r²SCAN run on La5Ni2Al3 (Cmcm, orthorhombic) finished: volume of the conventional unit cell = 1023 Å³, number of formula units Z = 4
HSE06+D3 run on BiAlSe3 (R3m, rhombohedral) finished: unit-cell volume (hexagonal axes, Z = 3) = 373.2 Å³
revPBE+D3 run on DyCuGe (P6_3mc, hexagonal) finished: unit cell volume (Z = 2) = 107.2 Å³
r²SCAN+U run on BaFe(SO4)2 (P-1) finished: unit cell volume (Z = 1) = 163.9 Å³
r²SCAN+rVV10 run on Rb3LaCe2Te6 (C2/m, monoclinic) finished: unit cell volume = 959.5 Å³, number of formula units Z = 2, volume per atom = 39.98 Å³
PET-OMat-S (machine-learned potential) run on L10 NiPt (P4/mmm, tetragonal) finished: cell volume V (Z = 1) = 26.63 Å³, volume per atom = 13.32 Å³
r²SCAN+rVV10 run on RbAu (Pnma, orthorhombic) finished: unit-cell volume = 276.6 Å³, number of formula units Z = 4, volume per atom = 34.58 Å³
r²SCAN run on Al2Te3 (I41md) finished: volume of the unit cell (20 atoms) = 717.8 Å³
r²SCAN run on SiGe9 (Imm2, orthorhombic) finished: unit cell volume = 450.2 Å³, number of formula units Z = 2, volume per atom = 22.51 Å³
r²SCAN run on TaSiP (P4/nmm, tetragonal) finished: cell volume V (6 atoms) = 90.50 Å³
PBEsol run on TaIrCuAl5 (P3m1, trigonal) finished: volume of the conventional unit cell (8 atoms) = 124.0 Å³, volume per atom = 15.51 Å³
r²SCAN run on monoclinic ZnWO4 finished: volume of the conventional unit cell = 131.4 Å³, number of formula units Z = 2, volume per atom = 10.95 Å³
r²SCAN run on NaLaO2 (P3m1, trigonal) finished: unit cell volume (4 atoms) = 70.72 Å³
MACE-MPA-0 (machine-learned potential) run on Ru3Ir (P3m1, trigonal) finished: cell volume V (12 atoms) = 167.8 Å³
PET-OMat-S (machine-learned potential) run on Sr2Ni5PdSn (Cm, monoclinic) finished: unit cell volume (Z = 2) = 320.7 Å³
r²SCAN run on KBrF (I4/mmm) finished: unit-cell volume = 285.3 Å³, number of atoms in the cell = 12
r²SCAN run on MgHg4Zn3Se8 (P3m1, trigonal) finished: cell volume = 424.0 Å³, number of formula units Z = 1, volume per atom = 26.50 Å³
r²SCAN run on LaPt3Au (Imm2, orthorhombic) finished: conventional cell volume (10 atoms) = 198.2 Å³
AM05 run on CsRbK2Cl4 (P2/m, monoclinic) finished: conventional cell volume = 289.0 Å³, number of formula units Z = 1
LDA run on Zr2GeSiO8 (C2/m, monoclinic) finished: volume of the conventional unit cell = 251.9 Å³, number of formula units Z = 2
r²SCAN run on KCuMgSe2 (I-4m2, tetragonal) finished: unit cell volume (Z = 2) = 237.2 Å³
MACE-MPA-0 (machine-learned potential) run on Ag2CuSn (I-4m2, tetragonal) finished: conventional cell volume (Z = 2) = 142.6 Å³
HSE06+D3 run on HfZrTiSe6 (P312, trigonal) finished: unit-cell volume (9 atoms) = 221.2 Å³
HSE06 run on NiCu3Ag2 (P-3m1, trigonal) finished: conventional cell volume = 82.75 Å³, number of atoms in the cell = 6